First-principles data

At the r2SCAN level, the (150) surface of EuAuHg2 in Cmcm shows a surface energy per unit area of 0.6 J m-2.
According to r2SCAN+rVV10, a (0001)-oriented KNa2YBr6 surface in #146 has a surface energy per unit area of 0.2 J m-2.
According to PET-OMat-S (machine-learned potential), the (111) surface of CoPt3 in Pm-3m (6.6 Å film) has a surface energy per unit area of 1.6 J m-2.
At the r2SCAN level, a (001)-oriented Ge5Se6 surface in #12 (top layer a half-occupied layer of Ge, then 3 Se) shows a surface energy per unit area of 0.1 J m-2.